DFT results

Calculations on Y<sub>4</sub>Mg<sub>3</sub>Al in #166 with r2SCAN yield a K<sub>0</sub> of 50 GPa.

With r2SCAN, we obtain for Ba<sub>2</sub>Pd<sub>6</sub>SiP in #166 a K<sub>0</sub> of 101 GPa.

With r2SCAN, we obtain for BaCoZn2Ga in P4/mmm a K<sub>0</sub> of 63 GPa.

With r2SCAN, we obtain for Hf2NiRu in Fm-3m a K<sub>0</sub> of 178 GPa.

With r2SCAN, we obtain for Cs<sub>2</sub>CdV<sub>2</sub>O<sub>6</sub>Cl<sub>2</sub> in #8 a K<sub>0</sub> of 24 GPa.

Calculations on Y3Ni3Fe2O12 in Ia-3d with r2SCAN+U yield a K<sub>0</sub> of 167 GPa.

With r2SCAN+rVV10, we obtain for Li3Sr2AgTe4 in P-3m1 a K<sub>0</sub> of 35 GPa.

With r2SCAN+rVV10, we obtain for Sr<sub>2</sub>ZnHfSe<sub>5</sub> in #36 a K<sub>0</sub> of 48 GPa.

Calculations on SnTa2TeO10 in P1 with r2SCAN yield a K<sub>0</sub> of 138 GPa.

Calculations on Sc<sub>2</sub>WB<sub>6</sub> in #191 with r2SCAN yield a K<sub>0</sub> of 245 GPa.

Calculations on K<sub>2</sub>Ca<sub>4</sub>Si<sub>8</sub>O<sub>21</sub> in #2 with r2SCAN yield a K<sub>0</sub> of 72 GPa.

Calculations on BaAu2GaGe in I-4m2 with r2SCAN yield a K<sub>0</sub> of 66 GPa.

Calculations on La<sub>5</sub>Mg<sub>4</sub>Cu<sub>4</sub> in #87 with r2SCAN yield a K<sub>0</sub> of 46 GPa.

Calculations on Li<sub>5</sub>Nb<sub>6</sub>O<sub>18</sub> in #1 with r2SCAN yield a K<sub>0</sub> of 106 GPa.

With r2SCAN+rVV10, we obtain for C<sub>20</sub>H<sub>12</sub>Cl<sub>4</sub>N<sub>2</sub>O<sub>2</sub> in #2 a K<sub>0</sub> of 14 GPa.

Calculations on AgCr<sub>3</sub>O<sub>8</sub> in #12 with r2SCAN+U+rVV10 yield a K<sub>0</sub> of 60 GPa.